DFT results

crystal  symmetry  method  result
Ba$_2$AlSnS$_5$  Cmc2$_1$  r2SCAN+rVV10  ⟨V$_{Bader}$⟩(Ba) 25.7 Å³; ⟨V$_{Bader}$⟩(Al) 5.5 Å³; ⟨V$_{Bader}$⟩(Sn) 18.7 Å³; ⟨V$_{Bader}$⟩(S) 31.2 Å³
K$_2$HfGe$_2$O$_7$  C2/c  r²SCAN  hole mass along the a-axis 2.4 m_e; hole effective mass along [010] 4.7 m_e; hole effective mass perpendicular to the ab plane 14 m_e